First-principles data

With rVV10, we obtain for a nanosheet of Pt1 Se6 Sn2 (C2/m) (1 layer thick) a cleavage energy of 0.42 J/m2.
With r²SCAN, we obtain for Ir1 Pd1 Sb1 (P2₁/m) an absorption of a small sphere in water (400 to 700 nm) of 13 μm²/μm³ and an absorption of a small sphere in water (700 to 1350 nm) of 3.7 μm²/μm³.
With PET-MAD-S 1.6 (machine-learned potential), we obtain for Ir1 Li2 Mg1 (P4/mmm) a lowest optical phonon at the zone centre (negative if imaginary) of 168.9 cm⁻¹.
Calculations on PbSe (110) [Fm-3m] with a NaMgF₃ (001) [Pnma] overlayer with r2SCAN+rVV10 with HSE06 band edges yield a valence offset (film less substrate) of -5.75 eV.
With r²SCAN, we obtain for TiVInC (P63mc) a nearest neighbours (V–C) of 2.05 Å, a nearest neighbours (Ti–C) of 2.10 Å and a nearest neighbours (V–In) of 2.92 Å.
Calculations on Ca3IrGa3Ge2 (P-62m) with r²SCAN yield an electrons per atom (filled shells, Ge 4s) of 1.5, a band centre from the Fermi level (filled shells, Ge 4s) of -8.09 eV, an electrons per atom (filled shells, Ge 4p) of 3.5 and a band centre from the Fermi level (filled shells, Ge 4p) of -1.93 eV.
Calculations on Ca5 Sn3 (P6₃/mcm) with r²SCAN yield an absorption of a small sphere in water (400 to 700 nm) of 21 μm²/μm³ and an absorption of a small sphere in water (700 to 1350 nm) of 5.9 μm²/μm³.
Calculations on Ba2 Pa1 Rb1 S5 (Immm) with HSE yield a computed least direct gap of 2.64 eV, a computed band gap with spin-orbit coupling of 2.43 eV and a computed least direct gap with spin-orbit coupling of 2.51 eV.